First-principles data

We ran r²SCAN on CaRhZn$_{4}$ (Pmma) and found that its interband ε$_{2}$ at 0.5 eV is 86, its interband ε$_{2}$ at 0.75 eV is 75, its interband ε$_{2}$ at 1 eV is 52, its interband ε$_{2}$ at 1.25 eV is 40, its interband ε$_{2}$ at 1.5 eV is 26 and its interband ε$_{2}$ at 2 eV is 14.
When a VPt$_{8}$(1 1 0) slab (I4/mmm) (17.6 Å slab) is calculated with HSE06, the calculated band gap is 0.0 eV.
We ran r²SCAN on RbLuO2 (P63/mmc) and found that its effective mass of holes in the a–b plane is 1.6 m_0 and its hole effective mass along [001] is 19 m_0.
We ran HSE06 on Ca4CuAuN2 (Amm2) and found that its calculated band gap is 0.0 eV.